Calculated properties

compound  symmetry  case  theory  remark  result
CaCu2GaGe  Imm2  (010) surface, 12.2 Å thick layer  optB88-vdW  -  computed band gap E_g 0.00 eV
ordered Mg0.5Cd0.5PbP2  I-4  -  r2SCAN+rVV10  -  average electron effective mass 0.04 m0
Mn2RhTe6  P-31m  -  r2SCAN+rVV10  -  exfoliation energy 24.5 meV Å⁻²
Rh2Ge/Ga2AsSb(001) stack  -  -  r2SCAN with HSE06 band edges  this method failed a lab check: a barrier's change between two contacts on one III–V crystal; this method failed a lab check: a barrier's change between two nitrides or other such compounds on Si or Ge  Φ_Bn 0.21 eV; Φ_Bp 0.20 eV
Ca2Ni3Ga2  C2/m  -  DFT (r2SCAN)  -  hyperbolic bandwidth 0.00 eV; mean imaginary dielectric constant ε₂ due to interband transitions at wavelengths of 800 to 2500 nm 26
AgInTeSe  Cc  -  r2SCAN+rVV10 shifted to the HSE06 gap  -  computed onset–gap separation (E_onset − E_gap) 0.13 eV; direct-transition absorption onset at α = 10 × 10⁴ cm⁻¹ 2.16 eV; absorption coefficient at 589 nm from direct transitions 9.1 per μm; η_max of an ideal 0.5 μm thick solar cell (direct transitions only) 27.5 %
Ni6Si2B  P-62m  -  DFT (r2SCAN)  -  absorption cross section per unit volume of a small sphere in water from 400 to 700 nm 15 μm²/μm³; absorption cross section per unit volume of a small sphere in water from 700 to 1350 nm 6.3 μm²/μm³
Ti7Al6  R-3m  -  DFT (r2SCAN)  -  logarithmic volume derivative of the magnetic moment 5.03; bulk modulus B 114 GPa
LaMg3Al8  P3m1  -  DFT (r2SCAN)  -  shortest Al–Al distance 2.66 Å; first-neighbor distance r(Mg–Al) 3.07 Å; shortest Mg–Mg distance 3.14 Å; first-neighbor distance r(La–Al) 3.21 Å
chalcopyrite cadmium silicon phosphide  -  substitutional arsenic impurity at the silicon site (As_Si)  r2SCAN with HSE06 band edges  -  N_unpaired (q = +1) 0.00; N_unpaired (q = 0) 1; N_unpaired (q = -1) 0.00
C12H8Br2CoN4  P-1  -  r2SCAN+rVV10  -  stiffness coefficient c44 5.2 GPa; stiffness coefficient c55 1.9 GPa; stiffness coefficient c66 1.6 GPa; stiffness coefficient c14 -0.3 GPa; stiffness coefficient c15 -1.9 GPa; stiffness coefficient c16 0.0 GPa
Tl4ZnCl6  Cc  -  r2SCAN+rVV10  -  occupation n_6s per Tl atom 1.9; barycentre of the filled part of the Tl 6s band referenced to the valence band edge E_v -3.13 eV; occupation n_6p per Tl atom 0.8; occupation n_3d per Zn atom 10; barycentre of the filled part of the Zn 3d band referenced to the valence band edge E_v -5.69 eV; occupation n_3p per Cl atom 5.5
Ca2Ir2Zn3Sn  Cm  -  DFT (r2SCAN)  -  enthalpy of formation -0.45 eV per atom
Hf3Zr3NbN8  R-3m  substitutional lead impurity at the zirconium site (Pb_Zr), 1-in-6 replacement  optB86b-vdW  -  DOS within ~0.4 eV of E_F 0.268 states/eV per atom
CuC8H16S4I  I4  -  r2SCAN+rVV10  -  m*_DOS (electrons) 2.2 m0; N_c at 300 K 8.4e+19 per cm³; energy separation to the next conduction band 0.51 eV; hole eff. mass 43 m0; hole density-of-states effective mass 24 m0; effective density of states in the valence band at 300 K 3e+21 per cm³
YTi2O5  Pmmn  -  r2SCAN+U  -  spontaneous magnetization 0.11 T; spin polarization at the Fermi level 100 %